DFT results

Formula, Space group, Method, Remark, Result
HfAl2, P6/mmm, LAK, -, volume of the unit cell 53.12 Å³; number of formula units Z 1
Hf3TiC3N, Amm2, r2SCAN, -, conventional cell volume (Z = 2) 187.1 Å³
NaInSe2, R-3m, LDA, -, "unit cell volume (hexagonal axes, 12 atoms) 277.7 Å³"
W3InO9, P6mm, r2SCAN, -, unit cell volume (13 atoms) 182.1 Å³
ZrMnSi2, Immm, r2SCAN, -, cell volume 711.4 Å³; number of atoms in the cell 48
CaNi2P2, I4/mmm, PBEsol, -, cell volume (Z = 2) 138.1 Å³
KCu2S2, Pnnm, rev-vdW-DF2, -, unit-cell volume (Z = 2) 228.9 Å³; volume per atom 22.89 Å³
C7H10N2O6, P21, r2SCAN+rVV10, -, cell volume V (50 atoms) 436.0 Å³
CdSb-type zinc monoantimonide, -, r2SCAN, -, cell volume V (16 atoms) 391.2 Å³
Cs2InAsCl6, Fm-3m, r2SCAN+rVV10, -, unit cell volume (40 atoms) 1235 Å³
ScCoSi, Fmmm, PBEsol, -, volume of the conventional unit cell 339.6 Å³; number of formula units Z 8
lanthanum scandate, P63/mmc, r2SCANh, -, unit cell volume 150.2 Å³; number of atoms in the cell 10
cubic uranium mononitride, -, revTPSS, -, cell volume V (Z = 4) 112.8 Å³
Cu2CdGeTe4, I-42m, HSE06, -, volume of the unit cell (Z = 2) 461.9 Å³
AuCu3-type MgPd3, -, PET-OMat-S (machine-learned potential), -, unit cell volume 62.48 Å³; number of formula units Z 1
FeCuZn6, P4/mmm, r2SCAN+rVV10, not the ground state, volume of the unit cell (8 atoms) 103.6 Å³